DFT results

According to HSE06, LiCd2GaTe4 (I-42m) has a unit cell volume of 523.3 Å³ and a number of formula units Z of 2.

According to r2SCAN+U, Mn4La2Ba2O11 (Cmmm, No. 65) has a unit cell volume of 492.1 Å³ and a number of formula units Z of 2.

According to TM, WVTi2N2 (P4mm, No. 99) has a unit cell volume of 72.86 Å³, a number of formula units Z of 1 and a volume per atom of 12.14 Å³.

According to PBEsol, antiperovskite InLa3N has a unit cell volume (5 atoms) of 129.9 Å³ and a volume per atom of 25.97 Å³.

At the LDA level, CsBH2F2 (Imm2) shows a unit cell volume of 182.4 Å³ and a number of atoms in the cell of 12.

According to r2SCAN, TlWO3 (Pm-3m) has a unit cell volume (5 atoms) of 63.25 Å³.

At the PBEsol level, ZnCaSr2 (P4mm, No. 99) shows a unit cell volume (4 atoms) of 146.3 Å³.

At the PBE level, In3Au3Sb2 (Pmm2, No. 25) shows a unit cell volume (8 atoms) of 210.4 Å³.